First-principles data

crystal & symmetry & case & method & remark & computed band-gap energy [eV] \\
\hline
SrTlPS$_{4}$ & P2$_{1}$/m, monoclinic & - & hybrid DFT (HSE06) & - & 3.22 \\
Si2GeSn & Pmm2 & +2.25% biaxial strain in the (001) plane & PBE0 & doubtful: the step to a band edge, which was taken from another method's bands, may not hold here & 1.24 \\
CaGeN$_{2}$ & R$\bar{3}$m, rhombohedral & - & GLLB-SC & - & 2.28 \\
LaBaNa$_{3}$O$_{4}$ & P2$_{1}$/m, monoclinic & - & DFT (r2SCAN) & - & 2.66 \\